horváthite-(Y) (NaY(CO₃)F₂)
functional: r2SCAN
percent change of axes for 1 percent of volume (a): 0.19
percent change of axes for 1 percent of volume (b): 0.43
percent change of axes for 1 percent of volume (c): 0.39

Y2ZnS4 (Pnma)
functional: r2SCAN
static dielectric constant: 13.0

Ta(NH₃)₃F₅ (P2₁/c)
functional: HSE06
computed band gap: 6.73 eV

AlPS₄ (aluminum thiophosphate) (P-42c), conduction-band electrons
functional: HSE06+SOC
highest power factor over relaxation time (300 K): 4.8 ×10¹⁰ W/(m K² s)
highest power factor over relaxation time (600 K): 11 ×10¹⁰ W/(m K² s)
highest power factor over relaxation time (900 K): 16 ×10¹⁰ W/(m K² s)

graphite/single-layer arsenene contact
functional: r2SCAN+rVV10 with HSE06 band edges
remark: this method failed a lab check: a barrier's change between two contacts, against spectra
electron barrier: 1.03 eV
hole barrier: 1.07 eV

KTcCl₃ (C2/c)
functional: r2SCAN+rVV10
remark: has imaginary modes
most imaginary phonon frequency: -16 cm-1
highest phonon frequency: 401 cm-1

ordered Sr₀.₅Ca₀.₅Ni₅ (Pmmm)
functional: r2SCAN
site moments (Sr): -0.05 μB
site moments (Ca): -0.05 μB

RbAgYBr₅ (C2/c)
functional: r2SCAN+rVV10
field gradient Vzz (Y): 3.16 ×10²¹ V/m²
field gradient's asymmetry (Y): 0.83

Ga3VO7 (R3m), +2% biaxial strain in the (11-20) plane, other dimensions held
functional: PBEsol
lowest optical phonon at the zone centre (negative if imaginary): 59.53 cm⁻¹
mean electronic relative permittivity: 4.245
long-wavelength refractive index (mean over directions): 2.060

O₆₆.₆₇Si₃₃.₃₃ glass, Se_Si defect, averaged over sites
functional: HSE06
remark: this method missed its lab check; a learned potential made the glass; HSE06 spreads holes too much in silica; often inside a band
vertical level above valence band (charge 0 to -1): 7.80 eV
vertical level below conduction band (charge 0 to -1): -0.31 eV

Zr₃Te₂S₄ (P-3m1), neutral V_Zr defect, in the zirconium-rich limit
functional: r2SCAN
formation energy: 4.91 eV

Rb3Ce2AcTe6 (C2/m)
functional: r2SCAN+rVV10
volume: 40.8 Å³/atom

Y₆Pd₃In₂₂Sn₂ (P2), distant dopant pair
functional: OFR2
density of states within about 0.4 eV of the Fermi level: 0.406 states/eV per atom

calcio-olivine (dicalcium silicate), Oᵢ defect, growth conditions giving the lowest defect formation energy
functional: r2SCAN with HSE06 band edges
formation energy with Fermi level at valence band top (charge +1): 1.33 eV
formation energy with Fermi level at valence band top (charge 0): 2.30 eV
formation energy with Fermi level at valence band top (charge -1): 4.90 eV
formation energy with Fermi level at valence band top (charge -2): 8.26 eV

CuAsO₃ (R-3)
functional: r2SCAN+SOC
remark: The undoped crystal's own electrons and holes change the coefficient by 10 μV/K or more up to 10²¹ per cm³ at 300 K, up to 10²¹ at 600 K and up to 10²¹ at 900 K, and the second set's often at heavier doping and lower temperature too. Those values, of which some even have their sign reversed, hang on the overlap, and on giving electrons and holes the same relaxation time. r2SCAN can close a real gap. HSE06 gives these bands a gap of 0.80 eV; The holes are so heavy that they may hop rather than move in bands, which the calculation assumes
undoped conductivity over relaxation time (300 K): 8.9 ×10¹⁸ per Ω m s
undoped conductivity over relaxation time (600 K): 17 ×10¹⁸ per Ω m s
undoped conductivity over relaxation time (900 K): 25 ×10¹⁸ per Ω m s

Ba₃Sb₂O (Pbam), F_O defect
functional: r2SCAN+rVV10 with HSE06 band edges
remark: further charges may be stable
unpaired electrons (charge +1): 0.00
unpaired electrons (charge 0): 1

LiHgPO₄ (P-42₁m)
functional: GW (G0W0 from r2SCAN)
computed band gap: 4.66 eV

cubic YN(100) on top of cubic In₂O₃(100)
functional: r2SCAN+rVV10 with HSE06 band edges
valence offset (film less substrate): 2.73 eV
conduction offset (film less substrate): 1.19 eV

La₂Pd₄Ge₃As (P-4m2)
functional: r2SCAN
bulk modulus: 115 GPa

β-bismuth tetratitanate
functional: r2SCAN
nearest neighbours (Ti–O): 1.80 Å
nearest neighbours (Bi–O): 2.14 Å

Ca₃Y₂UAs₆ (C2/m)
functional: r2SCAN+rVV10
nearest neighbours (U–As): 2.76 Å
nearest neighbours (Y–As): 2.90 Å
nearest neighbours (Ca–As): 2.96 Å

Ti₃P (P4₂/n), (110)-oriented surface, outermost layer 2 Ti, subsurface TiP
functional: r2SCAN
work function: 3.24 eV

KRhHF₆ (P1)
functional: r2SCAN
electron density of states mass: 19 m_e
effective density of conduction states at 300 K: 2.1e+21 per cm³
distance to the next conduction band of its spin: 2.04 eV
distance to the conduction bottom of the other spin: 1.73 eV
hole density of states mass: 20 m_e
effective density of valence states at 300 K: 2.3e+21 per cm³

Tl3SBr (C2/m)
functional: r2SCAN+rVV10 shifted to the HSE06 gap
refractive index at long wavelengths: 2.93
electronic permittivity: 8.60
refractive index at 589 nm: 3.57
birefringence at long wavelengths: 0.286
birefringence at 589 nm: 0.601
onset of direct absorption at 1 per μm: 1.54 eV